Calculated properties

## Rb2MnI2Cl4 [I4/mmm]
r2SCAN+U+rVV10 shifted to the HSE06 gap results
static refractive index n(0): 2.40
optical permittivity ε_opt: 5.75
optical constant n at 589 nm: 2.54
birefringence Δn at long wavelengths: 0.507
Δn(589 nm): 1.026
photon energy at which the direct absorption coefficient reaches 1 μm⁻¹: 1.32 eV

## LiCo(CO3)2 [R-3]
r2SCAN+U shifted to the HSE06 gap results
static refractive index n(0): 1.98
optical permittivity ε_opt: 3.90
optical constant n at 589 nm: 2.05
birefringence Δn at long wavelengths: 0.350
Δn(589 nm): 0.393
Abbe number (ν_d): 18

## NaBi(SO4)2 [P2_1/m]
r2SCAN shifted to the HSE06 gap results
static refractive index n(0): 1.75
optical permittivity ε_opt: 3.06
optical constant n at 589 nm: 1.77
birefringence Δn at long wavelengths: 0.062
Δn(589 nm): 0.064
Abbe number (ν_d): 44

## Cs2ZnTiSe4 [Fddd]
r2SCAN+rVV10 shifted to the HSE06 gap results
static refractive index n(0): 2.16
optical permittivity ε_opt: 4.65
optical constant n at 589 nm: 2.29
birefringence Δn at long wavelengths: 0.130
Δn(589 nm): 0.176
Abbe number (ν_d): 10

## Na4Pt3O8 [R-3m]
r2SCAN shifted to the HSE06 gap results
static refractive index n(0): 2.13
optical permittivity ε_opt: 4.55
optical constant n at 589 nm: 2.22
birefringence Δn at long wavelengths: 0.232
Δn(589 nm): 0.262
Abbe number (ν_d): 18

## Li2CoSiO4 [Pna2_1]
r2SCAN+U shifted to the HSE06 gap results
static refractive index n(0): 1.68
optical permittivity ε_opt: 2.83
optical constant n at 589 nm: 1.70
birefringence Δn at long wavelengths: 0.016
Δn(589 nm): 0.018
Abbe number (ν_d): 50

## CsNdCdTe3 [Cmcm]
r2SCAN+rVV10 shifted to the HSE06 gap results
static refractive index n(0): 2.54
optical permittivity ε_opt: 6.47
optical constant n at 589 nm: 2.86
birefringence Δn at long wavelengths: 0.149
Δn(589 nm): 0.301
photon energy at which the direct absorption coefficient reaches 1 μm⁻¹: 2.30 eV

## PrDyS3 [Pnma]
r2SCAN shifted to the HSE06 gap results
static refractive index n(0): 2.63
optical permittivity ε_opt: 6.91
optical constant n at 589 nm: 2.84
birefringence Δn at long wavelengths: 0.046
Δn(589 nm): 0.041
photon energy at which the direct absorption coefficient reaches 1 μm⁻¹: 2.34 eV